DFT (r2SCAN) predicts that Sc4Ni2PdCu (R-3m) has a states at the Fermi level of 0.60 per eV per atom.
DFT (r2SCAN) gives Ba3CaRu2O9 (P-3m1) a gap slope with pressure of -6.5 meV/GPa, a calculated gap slope with log volume of 0.87 eV, a calculated least direct gap slope with log volume of 0.68 eV, a log moment slope with log volume of 0.47 and a hydrostatic bulk modulus of 132 GPa.